| formula | symmetry | case | theory | remark | result |
|---|---|---|---|---|---|
| Sc2Se3 | Fddd | Hf on Sc's site, site 16g at 0.12 0.12 0.04 | r²SCAN with HSE06 band edges | further charges may be stable | donor level (+/0) above E_v 1.44 eV; donor level (+/0) below E_c 0.02 eV |
| ordered Ge0.25Si0.75 | P-4m2, No. 115 | N-for-Ge substitution | r²SCAN with HSE06 band edges | - | donor level (+/0) above E_v 0.23 eV; donor level (+/0) below E_c 0.69 eV; acceptor level (0/-) above E_v 0.81 eV; acceptor level (0/-) below E_c 0.11 eV |
| ordered AlAs0.5P0.5 | P-4m2, No. 115 | interstitial As | r²SCAN with HSE06 band edges | further charges may be stable | transition level (3+/+) above E_v 0.26 eV; transition level (3+/+) below E_c 1.66 eV; acceptor level (0/-) above E_v 1.21 eV; acceptor level (0/-) below E_c 0.71 eV |
| C16H12N2O8 | P-1, No. 2 | F-for-O substitution, 2i site at (0.31, 0.17, 0.72) | r²SCAN+rVV10 with HSE06 band edges | - | donor level (+/0) above E_v 0.85 eV; donor level (+/0) below E_c 2.40 eV; acceptor level (0/-) above E_v 2.83 eV; acceptor level (0/-) below E_c 0.41 eV |
| stibnite antimony trisulfide | Pnma, No. 62 | Te-for-Sb substitution, multiplicity 4, Wyckoff letter c, fractional position 0.03, 0.25, 0.17 | r²SCAN+rVV10 with HSE06 band edges | - | transition level (+/-) above E_v 1.03 eV; transition level (+/-) below E_c 0.79 eV |
| zircon-type ZrSiO4 | - | N-for-O substitution | r²SCAN with HSE06 band edges | - | double donor level (2+/+) above E_v 0.99 eV; double donor level (2+/+) below E_c 5.46 eV; donor level (+/0) above E_v 1.19 eV; donor level (+/0) below E_c 5.26 eV |
| ordered Mg0.8Hg0.2S | R3m, No. 160 | Co-for-Mg substitution, position 3a, x/a = 0, y/b = 0, z/c = 0 | r²SCAN with HSE06 band edges | - | donor level (+/0) above E_v 0.16 eV; donor level (+/0) below E_c 2.12 eV |
| Ba4Ti3O10 | Fmm2, No. 42 | N-for-O substitution, Wyckoff 8d, x = 0.24, y = 0, z = 0.27 | HSE | - | donor level (+/0) above E_v 1.53 eV; donor level (+/0) below E_c 2.32 eV; acceptor level (0/-) above E_v 1.71 eV; acceptor level (0/-) below E_c 2.13 eV |